[DFT-r2SCAN] BiAg2SbSe4 [I-4m2]: solar absorptance of an opaque sample = 43 %, visible light transmission (VLT) through a 10 nm film = 19 %, hyperbolic spectral bandwidth Δ(ħω) = 0.00 eV, avg. Im ε_inter for λ from 800 to 2500 nm = 31
[DFT-r2SCAN] RbNbNiS3 [P21/m]: solar absorptance of an opaque sample = 71 %, visible light transmission (VLT) through a 10 nm film = 52 %, hyperbolic spectral bandwidth Δ(ħω) = 0.17 eV, avg. Im ε_inter for λ from 800 to 2500 nm = 5.6
[r²SCAN+rVV10] AuBaF [Cmcm]: solar absorptance of an opaque sample = 71 %, hyperbolic spectral bandwidth Δ(ħω) = 0.00 eV, avg. Im ε_inter for λ from 800 to 2500 nm = 0.43
[DFT-r2SCAN] AgBa2Si3 [Fmmm]: solar absorptance of an opaque sample = 59 %, visible light transmission (VLT) through a 10 nm film = 32 %, hyperbolic spectral bandwidth Δ(ħω) = 0.00 eV, avg. Im ε_inter for λ from 800 to 2500 nm = 14
[DFT-r2SCAN] Sr2AuN [Cmcm]: solar absorptance of an opaque sample = 62 %, visible light transmission (VLT) through a 10 nm film = 40 %, hyperbolic spectral bandwidth Δ(ħω) = 0.19 eV, avg. Im ε_inter for λ from 800 to 2500 nm = 6.5
[DFT-r2SCAN] PtCuAsSe2 [Cmc2_1]: solar absorptance of an opaque sample = 54 %, visible light transmission (VLT) through a 10 nm film = 26 %, hyperbolic spectral bandwidth Δ(ħω) = 0.00 eV, avg. Im ε_inter for λ from 800 to 2500 nm = 15
[r²SCAN+rVV10] SnCdAg2S4 [Pm]: solar absorptance of an opaque sample = 78 %, visible light transmission (VLT) through a 10 nm film = 72 %, hyperbolic spectral bandwidth Δ(ħω) = 0.00 eV, avg. Im ε_inter for λ from 800 to 2500 nm = 2.0
[DFT-r2SCAN] Y3AlC [Pm-3m]: solar absorptance of an opaque sample = 54 %, visible light transmission (VLT) through a 10 nm film = 24 %, avg. Im ε_inter for λ from 800 to 2500 nm = 17
[DFT-r2SCAN] Th4Ge3N2 [C2/m]: solar absorptance of an opaque sample = 56 %, visible light transmission (VLT) through a 10 nm film = 34 %, hyperbolic spectral bandwidth Δ(ħω) = 0.00 eV, avg. Im ε_inter for λ from 800 to 2500 nm = 18
[DFT-r2SCAN] Sn2Y2Sr2O [I4/mmm]: solar absorptance of an opaque sample = 60 %, visible light transmission (VLT) through a 10 nm film = 32 %, hyperbolic spectral bandwidth Δ(ħω) = 0.00 eV, avg. Im ε_inter for λ from 800 to 2500 nm = 12
[r²SCAN+rVV10] CaEu2AsBr3 [P4/mmm]: solar absorptance of an opaque sample = 82 %, visible light transmission (VLT) through a 10 nm film = 72 %, hyperbolic spectral bandwidth Δ(ħω) = 0.00 eV, avg. Im ε_inter for λ from 800 to 2500 nm = 2.7
[DFT-r2SCAN] AuHoGe [P6_3mc]: solar absorptance of an opaque sample = 47 %, visible light transmission (VLT) through a 10 nm film = 11 %, hyperbolic spectral bandwidth Δ(ħω) = 0.00 eV, avg. Im ε_inter for λ from 800 to 2500 nm = 14